Calculated properties

At the r2SCAN meta-GGA level, BaCaPt2Ga4 (Amm2) shows a states at the Fermi level of 0.43 per eV per atom.
At the r2SCAN meta-GGA level, La4RuAg3 (P4/mmm) shows a states at the Fermi level of 0.84 per eV per atom.
At the r²SCAN+rVV10 level, HfZrBiSb (P-3m1) shows a states at the Fermi level of 0.35 per eV per atom.
At the r2SCAN meta-GGA level, PdCu4Sb (F-43m) shows a states at the Fermi level of 0.37 per eV per atom.
At the r²SCAN+U level, LiTl$_{3}$Mn$_{2}$Cl$_{9}$ (P$\bar{3}$m1, #164) shows a states at the Fermi level of 0.14 per eV per atom.
At the r²SCAN+rVV10 level, Ag$_{2}$ICl$_{6}$ (C2/c, #15) shows a states at the Fermi level of 0.36 per eV per atom.
At the r2SCAN meta-GGA level, Sc$_{2}$Ir$_{3}$Si (R$\bar{3}$m, #166) shows a states at the Fermi level of 0.55 per eV per atom.
At the r2SCAN meta-GGA level, Zr$_{2}$Ir$_{2}$Au (P4/mbm, #127) shows a states at the Fermi level of 0.53 per eV per atom.
At the r2SCAN meta-GGA level, EuCu (Pm$\bar{3}$m, #221) shows a states at the Fermi level of 1.03 per eV per atom.
At the r2SCAN meta-GGA level, Sr$_{8}$Rh$_{3}$RuO$_{16}$ (I$\bar{4}$, #82) shows a states at the Fermi level of 0.25 per eV per atom.
At the r2SCAN meta-GGA level, La$_{3}$Ni$_{3}$Cu (Cmcm, #63) shows a states at the Fermi level of 0.70 per eV per atom.
According to r2SCAN meta-GGA, VCoAl2 (P4/mmm) has a states at the Fermi level of 0.39 per eV per atom.
According to r²SCAN+rVV10, Ho5CoSb2 (Pnma) has a states at the Fermi level of 0.55 per eV per atom.
According to r²SCAN+rVV10, BiTeSe$_{4}$ (P2/m, #10) has a states at the Fermi level of 0.50 per eV per atom.
At the r2SCAN meta-GGA level, Cu4ZnSn (F-43m) shows a states at the Fermi level of 0.20 per eV per atom.
At the r2SCAN meta-GGA level, Sc$_{10}$Sn$_{3}$Sb$_{3}$ (P$\bar{6}$2m, #189) shows a states at the Fermi level of 0.73 per eV per atom.
According to r2SCAN meta-GGA, Ni$_{8}$Si$_{2}$As (Immm, #71) has a states at the Fermi level of 0.47 per eV per atom.
According to r2SCAN meta-GGA, TiPd$_{2}$Zn$_{3}$ (P4mm, #99) has a states at the Fermi level of 0.42 per eV per atom.
At the r2SCAN meta-GGA level, ScMgPt2Ga4 (Amm2) shows a states at the Fermi level of 0.34 per eV per atom.
At the r2SCAN meta-GGA level, CeCr$_{2}$IO$_{8}$ (Cmmm, #65) shows a states at the Fermi level of 0.16 per eV per atom.
According to r2SCAN meta-GGA, MnNi5Pt2 (Pbam) has a states at the Fermi level of 0.75 per eV per atom.
According to r²SCAN+rVV10, CoTeSe$_{2}$ (P2$_{1}$/m, #11) has a states at the Fermi level of 0.48 per eV per atom.
At the r2SCAN meta-GGA level, La3PdPt2In3 (P-62m) shows a states at the Fermi level of 0.82 per eV per atom.
At the r2SCAN meta-GGA level, Ca$_{8}$PtZn$_{2}$ (C2/m, #12) shows a states at the Fermi level of 1.05 per eV per atom.
At the r2SCAN meta-GGA level, YPdGa (P-6m2) shows a states at the Fermi level of 0.55 per eV per atom.
At the r2SCAN meta-GGA level, Sc$_{5}$Ga$_{2}$ (Ibam, #72) shows a states at the Fermi level of 0.94 per eV per atom.
At the r²SCAN+U+rVV10 level, AgPb2MnCl8 (P2/m) shows a states at the Fermi level of 0.35 per eV per atom.
At the r2SCAN meta-GGA level, Fe$_{2}$NiGe$_{2}$ (Pmma, #51) shows a states at the Fermi level of 0.69 per eV per atom.
At the r2SCAN meta-GGA level, CaY$_{2}$HfAs$_{4}$ (P2/m, #10) shows a states at the Fermi level of 0.12 per eV per atom.
At the r²SCAN+rVV10 level, Ba2LaTe3 (C2/m) shows a states at the Fermi level of 0.39 per eV per atom.
According to r2SCAN meta-GGA, tetragonal tungsten disilicide (I4/mmm, #139) has a states at the Fermi level of 0.064 per eV per atom.
According to r2SCAN meta-GGA, Cu$_{2}$PtSi (Imm2, #44) has a states at the Fermi level of 0.38 per eV per atom.